compound	symmetry	theory	result
Nb2Ta2CN	P-3m1	WC	volume of the unit cell (6 atoms) 81.45 Å³; volume per atom 13.58 Å³
Bi2Mg2Ca	P-3m1	WC	volume of the unit cell 147.5 Å³; number of atoms in the cell 5; volume per atom 29.50 Å³
W2SnCdO8	P2	DFT (PBE)	volume of the unit cell (Z = 1) 166.5 Å³; volume per atom 13.88 Å³
CuIr2W	P4/mmm	DFT (PBEsol)	volume of the unit cell (Z = 1) 55.27 Å³; volume per atom 13.82 Å³
SnNiRhLaAs	P4/nmm	PET-OMat-S (machine-learned potential)	volume of the unit cell 196.4 Å³; number of atoms in the cell 10
BiSiTe3	R-3	r²SCAN+rVV10	volume of the unit cell (hexagonal axes, Z = 6) 1008 Å³; volume per atom 33.61 Å³
MgCd3O4	Pm-3m	r2SCAN meta-GGA	volume of the unit cell 99.81 Å³; number of atoms in the cell 8; volume per atom 12.48 Å³
Rh2ZrMg2	I4/mmm	r2SCAN meta-GGA	volume of the unit cell (Z = 2) 172.9 Å³
α-Zr	P63/mmc	DFT (PBEsol)	volume of the unit cell 44.92 Å³; number of atoms in the cell 2; volume per atom 22.46 Å³
Tc3KAs2	C2/m	r2SCAN meta-GGA	volume of the unit cell (24 atoms) 479.5 Å³
CsTa(BO3)2	R3m	r2SCAN meta-GGA	volume of the unit cell (hexagonal axes) 474.6 Å³; number of atoms in the cell 30; volume per atom 15.82 Å³
Mn3Fe3Co2Ni4	P4/mmm	r2SCAN meta-GGA	volume of the unit cell (12 atoms) 143.3 Å³; volume per atom 11.94 Å³
Si3Ge3N8	Pm	PET-OMat-S+D3(BJ) (machine-learned potential)	volume of the unit cell 160.0 Å³; number of formula units Z 1
FeLaCaSbO6	P1	r²SCAN+U	volume of the unit cell 253.2 Å³; number of formula units Z 2; volume per atom 12.66 Å³
Ge4TeSeS4	P1	DFT (PBEsol)	volume of the unit cell 321.7 Å³; number of formula units Z 1
Cd4Te3Se	P-43m	r²SCAN+rVV10	volume of the unit cell 263.8 Å³; number of formula units Z 1
Sn6SiO8	P63mc	r2SCAN meta-GGA	volume of the unit cell 549.9 Å³; number of formula units Z 2
AgCu4NiSn2	Pm	r2SCAN meta-GGA	volume of the unit cell 116.9 Å³; number of formula units Z 1
Al2Si2S3O3	P1	BEEF-vdW	volume of the unit cell 147.2 Å³; number of formula units Z 1
Pb3SnSe2Te2	Cmmm	MACE-MPA-0 (machine-learned potential)	volume of the unit cell (Z = 2) 517.6 Å³
Ni8Ga	I4/mmm	r2SCAN meta-GGA	volume of the unit cell 193.5 Å³; number of formula units Z 2
TiInCu3Te4	P21/m	r²SCAN+rVV10	volume of the unit cell (Z = 2) 470.5 Å³
Ge7S5SeTe	R3m	DFT (PBEsol)	volume of the unit cell (hexagonal axes) 865.8 Å³; number of formula units Z 3
AgNiTe	P4/nmm	HISS	volume of the unit cell 110.0 Å³; number of atoms in the cell 6; volume per atom 18.33 Å³
BeCu2GeS4	I-42m	r²SCANh	volume of the unit cell 274.1 Å³; number of formula units Z 2
Sr3Ag4Sn4	Immm	r²SCAN+rVV10	volume of the unit cell (Z = 2) 599.1 Å³
Li2KF3	I4/mmm	DFT-LDA	volume of the unit cell (12 atoms) 129.1 Å³
Pb2CdMgAs4	I-4	r2SCAN meta-GGA	volume of the unit cell 473.6 Å³; number of formula units Z 2
ZrBe2Y2O7	P-421m	r2SCAN meta-GGA	volume of the unit cell 282.7 Å³; number of atoms in the cell 24
SnHf3O8	P2	r2SCAN meta-GGA	volume of the unit cell (Z = 1) 145.9 Å³
Au2SiSe3	Cc	PET-OMat-S (machine-learned potential)	volume of the unit cell 641.0 Å³; number of formula units Z 4
α-Bi2Te3	-	SevenNet-0+D3(BJ) (machine-learned potential)	volume of the unit cell (hexagonal axes) 502.4 Å³; number of formula units Z 3